{"formula": "ZnSiN2", "sg": "P3m1", "case": "at 1.5 GPa", "xc": "GW (G₀W₀@PBE)", "calculated electronic band gap [eV]": 2.03}
{"formula": "MgBeSiO4", "sg": "I-4", "xc": "r²SCAN", "average volume per atom [Å^3/atom]": 10.2}